First-principles data

(11-20)-oriented hexagonal CuKSe surface (space group P63/mmc, No. 194) by r²SCAN+rVV10 → surface energy σ 0.5 J/m2
MgTi3N (space group Pm-3m), (310) surface by r²SCAN → surface energy σ 2.2 J/m2
MgPtSc2O6 (space group R-3), at 300 K by r²SCAN → κL ∥ a (within one 100 nm grain) 7.3 W/m-K, lattice thermal conductivity along the b axis within a single 100 nm grain 7.3 W/m-K, c-axis lattice thermal conductivity of a single 100 nm grain 9.1 W/m-K
tetragonal MgAg2GeS4 (space group I-4, No. 82), Ge vacancy by r²SCAN with HSE06 band edges → number of unpaired electrons in the +2 charge state 0.00, number of unpaired electrons in the +1 charge state 1, number of unpaired electrons in the 0 charge state 0.00, number of unpaired electrons in the -2 charge state 0.00
monoclinic Fe3TeO8 (space group P2, No. 3) by r²SCAN+U shifted to the HSE06 gap → n(589 nm) at 7° from c 1.73, refractive index for 589 nm light polarised parallel to the b-axis 2.21, n (λ = 589 nm, E nearly ⊥ bc) 2.60
MgHg2CdS4 (space group I-42m) by r²SCAN → rate of change of band-gap energy with temperature at 300 K -0.22 meV/K, zero-point motion correction to the bandgap -98 meV, band gap renormalization at 300 K -129 meV, temperature-induced bandgap shift from 0 K to 300 K -31 meV, orientationally averaged clamped-ion permittivity 6.20
cubic TaN(100) contact on chalcopyrite CuAlTe2(001) by r²SCAN+rVV10 with HSE06 band edges (remark: this method failed a lab check: a barrier's change between two metals on one substrate) → electron barrier height 1.67 eV, hole barrier height 0.44 eV
rhombohedral AlAu4Mg2Y (space group R-3m, No. 166) by r²SCAN → average Bader volume of Y 15.6 Å3, average Bader volume of Mg 5.9 Å3, average Bader volume of Au 28.9 Å3, average Bader volume of Al 8.0 Å3